Ag2VSe4 [P-42m] by r²SCAN+rVV10 -> net magnetisation M of the isolated layer 0.51 μB per formula unit, layer thickness between outermost atomic planes 2.97 Å, relaxation strain of the exfoliated layer 0.0 %, centre-to-centre layer separation in the crystal 5.43 Å, min. interlayer contact length 3.52 Å